First-principles data

CaRhBi2 (P4/nmm), wavelength: 633, thickness: 10 by PBEsol => redness minus yellowness (a* − b*) -11.3